According to r2SCAN meta-GGA, the Mo-Ni-Pt compound Mo2NiPt3 (Pmmn) has a magnetic moment of 0.00 μB/formula unit.
According to r2SCAN+rVV10, Ru3Te5 (ruthenium telluride) (R-3m) has a magnetic moment of 0.00 μB/formula unit.
At the r2SCAN+rVV10 level, Rb3Np3TiS8 (rubidium neptunium titanium sulfide) (R-3m) shows a magnetic moment of 0.05 μB/formula unit.
At the r2SCAN meta-GGA level, CaLaO2 (calcium lanthanum oxide) (Fd-3m) shows a magnetic moment of 0.00 μB/formula unit.
At the r2SCAN+U+rVV10 level, BaMnSc2S5 (barium manganese scandium sulfide) (Pnnm) shows a magnetic moment of 0.00 μB/formula unit.
According to r2SCAN meta-GGA, Ba2Sc2O5 (Pbam) has a magnetic moment of 0.00 μB/formula unit.
At the DFT (PBEsol) level, Sc2Be2Se (scandium beryllium selenide) (P-6m2) shows a magnetic moment of 0.00 μB/formula unit.
At the r2SCAN+rVV10 level, Cu2RuCl6 (copper ruthenium chloride) (R-3) shows a magnetic moment of 2.00 μB/formula unit.
At the r2SCAN+rVV10 level, Br3 I1 Nb1 (Immm) shows a magnetic moment of 0.00 μB/formula unit.
According to TASK, MnPtBr6 (manganese platinum bromide) (R-3) has a magnetic moment of 0.00 μB/formula unit.
At the r2SCAN+rVV10 level, the K-Na-Y-Bi compound K2NaYBi2 (Ibam) shows a magnetic moment of 0.00 μB/formula unit.
According to r2SCAN+rVV10, Sr2EuI6 (C2/m) has a magnetic moment of 7.00 μB/formula unit.